r2SCAN with HSE06 band edges predicts that a missing Bi atom (Va_Bi) in tetragonal scheelite BiVO4 has a number of unpaired electrons in the +3 charge state of 0.00, a number of unpaired electrons in the +2 charge state of 1, a number of unpaired electrons in the +1 charge state of 0.00 and a number of unpaired electrons in the -3 charge state of 0.00.
r2SCAN+rVV10 with HSE06 band edges gives a Cr atom occupying an In lattice site (Cr_In) in ordered InAs0.75P0.25 (Pmm2) (1b position, fractional coordinates 0, 0.5, 0.02) a number of unpaired electrons in the +1 charge state of 2 and a number of unpaired electrons in the 0 charge state of 3.
r2SCAN with HSE06 band edges predicts that Mg vacancy in Mg2GeO4 (Fd-3m) (remark: further charges may be stable) has a number of unpaired electrons in the -1 charge state of 1 and a number of unpaired electrons in the -2 charge state of 0.00.
r2SCAN with HSE06 band edges predicts that Zn vacancy in ZnZrNb2O8 (P2) has a number of unpaired electrons in the +3 charge state of 1, a number of unpaired electrons in the +2 charge state of 0.00 and a number of unpaired electrons in the -2 charge state of 0.00.
r2SCAN with HSE06 band edges gives a Sn atom occupying an In lattice site (Sn_In) in CuMg2InS4 (I-42m) a number of unpaired electrons in the +1 charge state of 0.00, a number of unpaired electrons in the 0 charge state of 1 and a number of unpaired electrons in the -1 charge state of 0.00.
r2SCAN with HSE06 band edges predicts that a Po self-interstitial (Po_i) in PoO2 (Fm-3m) has a number of unpaired electrons in the +6 charge state of 0.00, a number of unpaired electrons in the +5 charge state of 1, a number of unpaired electrons in the +4 charge state of 0.00 and a number of unpaired electrons in the +2 charge state of 0.00.
r2SCAN with HSE06 band edges gives O vacancy in Li2W2O7 (P-1) (site 2i at 0.08 0.71 0.87) a number of unpaired electrons in the +2 charge state of 0.00, a number of unpaired electrons in the +1 charge state of 1 and a number of unpaired electrons in the 0 charge state of 0.00.
r2SCAN with HSE06 band edges predicts that a Cl atom occupying an O lattice site (Cl_O) in Na2Te2O5 (C2/c) (Wyckoff site 8f, x = 0.15, y = 0.5, z = 0.25) has a number of unpaired electrons in the +1 charge state of 0.00, a number of unpaired electrons in the 0 charge state of 1 and a number of unpaired electrons in the -1 charge state of 0.00.
r2SCAN+rVV10 with HSE06 band edges gives a missing S atom (v_S) in ordered MgTe0.75S0.25 (Pmn21) (remark: further charges may be stable) a number of unpaired electrons in the +2 charge state of 0.00, a number of unpaired electrons in the 0 charge state of 0.00 and a number of unpaired electrons in the -1 charge state of 1.
r2SCAN with HSE06 band edges predicts that Mg on La's site in La(CN2)Cl (P21/m) (remark: further charges may be stable) has a number of unpaired electrons in the 0 charge state of 1 and a number of unpaired electrons in the -1 charge state of 0.00.
r2SCAN with HSE06 band edges gives a missing Mg atom (v_Mg) in MgCd2S3 (Imm2) (remark: further charges may be stable) a number of unpaired electrons in the +4 charge state of 0.00, a number of unpaired electrons in the +2 charge state of 0.00, a number of unpaired electrons in the -1 charge state of 1 and a number of unpaired electrons in the -2 charge state of 0.00.
r2SCAN with HSE06 band edges gives Zr vacancy in BaZrO3 (R-3c) a number of unpaired electrons in the +3 charge state of 1, a number of unpaired electrons in the +2 charge state of 0.00, a number of unpaired electrons in the +1 charge state of 1, a number of unpaired electrons in the 0 charge state of 0.00 and a number of unpaired electrons in the -4 charge state of 0.00.